crystal & space group & functional & m_orb(Cr) for M ∥ b [Bohr magnetons] & orbital magnetic moment of chromium with spins along the a axis [Bohr magnetons] \\
\hline
BaCrN3 & Cmcm & r2SCAN + SOC & -0.008 & -0.014 \\